Simulation summary

RuMo$_{2}$ [I4/mmm, no. 139]
functional: r²SCAN
density of states within about 0.2 eV of the Fermi level: 1.123 states/eV per atom
mean Fermi velocity: 4.480 10⁵ m/s

PaAcS$_{4}$ [P4/mmm, no. 123]
functional: r²SCAN+rVV10
energy of formation: -2.10 eV per atom

IrRuZnBa$_{3}$O$_{9}$ [P$\bar{3}$m1, no. 164]
functional: r²SCAN
mean Bader basin volume (Ba): 21.9 Å³
mean Bader basin volume (Zn): 8.3 Å³
mean Bader basin volume (Ru): 9.7 Å³
mean Bader basin volume (Ir): 11.1 Å³
mean Bader basin volume (O): 12.3 Å³

GaVTiC [P$\bar{3}$m1, no. 164]
functional: r²SCAN
volume: 12.7 Å³ per atom

Rh(001)/O-terminated PtCoO$_{2}$(01$\bar{1}$1) (delafossite structure)
functional: r²SCAN+rVV10
work of separation: 2.76 J/m²
work of adhesion (at most twice the metal's surface energy): 2.76 J/m²
contact angle: 96 degrees
spacing: 1.52 Å

RhNiP [P$\bar{6}$2m, no. 189]
functional: r²SCAN
electrons per atom (filled shells, Ni 3d): 8.8
band centre from the Fermi level (filled shells, Ni 3d): -2.45 eV
electrons per atom (filled shells, Rh 4d): 8.3
band centre from the Fermi level (filled shells, Rh 4d): -2.96 eV
electrons per atom (filled shells, P 3p): 3.6
band centre from the Fermi level (filled shells, P 3p): -5.84 eV

InFe$_{4}$Ta [F$\bar{4}$3m, no. 216], neutral Fe-on-Ta antisite, simulation box of 24 atoms
functional: PBEsol+DMFT
largest lasting moment of a d shell in the paramagnet: 2.354 μB
largest instantaneous moment of a d shell: 2.654 μB

Hg$_{2}$Pb$_{3}$S$_{5}$ [I4/mmm, no. 139]
functional: HSE
lattice constant a: 4.195 Å
lattice constant c: 27.96 Å
density: 7.985 g/cm³
mean distance to the nearest neighbour: 2.680 Å

Pt$_{2}$CaBa$_{3}$ [C2/m, no. 12]
functional: r²SCAN+rVV10
energy of formation: -0.65 eV per atom

AlGaN$_{2}$ [Pmc2$_{1}$, no. 26]
functional: r²SCAN
mean electron mass: 0.26 electron masses

RhIr3Si2 [Pmc21]
functional: r²SCAN
bulk modulus: 286 GPa

monoclinic Ag$_{2}$CO$_{3}$
functional: r²SCAN + SOC
remark: The undoped crystal's own electrons and holes change the coefficient by 10 μV/K or more up to 10¹⁸ per cm³ at 600 K and up to 10¹⁹ at 900 K, and the second set's often at heavier doping and lower temperature too. Those values hang on the gap, and on giving electrons and holes the same relaxation time. r2SCAN usually makes a gap too narrow. HSE06 gives these bands a gap of 1.87 eV
undoped conductivity over relaxation time (best conducting, 600 K): 0.0059 ×10¹⁸ per Ω m s
undoped conductivity over relaxation time (best conducting, 900 K): 0.14 ×10¹⁸ per Ω m s
undoped conductivity over relaxation time (second, 600 K): 0.0036 ×10¹⁸ per Ω m s
undoped conductivity over relaxation time (second, 900 K): 0.088 ×10¹⁸ per Ω m s